Calculated properties

r²SCAN predicts that Ba3Pd7Al2 (R-3m) has an absorption of a small sphere in water (400 to 700 nm) of 19 μm²/μm³ and an absorption of a small sphere in water (700 to 1350 nm) of 6.7 μm²/μm³.